Computed values

Task: estimate the r2SCAN+U result for andradite (Ca3Fe2Si3O12).
Answer: largest sphere-integrated spin magnetisation 4.07 μB and stabilization energy of the best altermagnetic state over the best competing magnetic state -1.0 meV per magnetic atom

Task: estimate the r2SCAN result for tetragonal SrCu2F11 (I4/mcm).
Answer: largest sphere-integrated spin magnetisation 0.31 μB, mean spin-splitting energy over the uppermost 1 eV of the occupied bands 0.012 eV, average spin splitting within 1 eV above the conduction band minimum 0.038 eV and stabilization energy of the best altermagnetic state over the best competing magnetic state 0.0 meV per magnetic atom

Q: What does r2SCAN give for tetragonal Fe3IrPt2 (P4/mmm)?
A: The largest sphere-integrated spin magnetisation is 3.37 μB.

Task: estimate the r2SCAN+U result for rhombohedral CrVMo2O6 (R3).
Answer: largest sphere-integrated spin magnetisation 2.43 μB